First-principles data

[DFT-PBEsol] HfNbRuN3 [P312]: cell volume = 127.5 Å³, number of atoms in the cell = 12